La3Os4Ge16 in I4/mmm; r2SCAN; volume of the unit cell 931.0 Å³; number of formula units Z 2
GaB3N4 in No. 8; r2SCAN; volume of the unit cell 115.9 Å³; number of formula units Z 2; volume per atom 7.245 Å³
hexagonal close-packed magnesium metal; PBEsol; volume of the unit cell 44.97 Å³; number of atoms in the cell 2
Ba2RuZnN in No. 123; r2SCAN+SOC; volume of the unit cell (Z = 1) 125.9 Å³